compound	space group	functional	result
CoPd2O2	P-3m1	r²SCAN	volume of the unit cell (5 atoms) 57.00 Å³
Ba6Ge5N2	Pmmn	r²SCAN	volume of the unit cell 766.0 Å³; number of atoms in the cell 26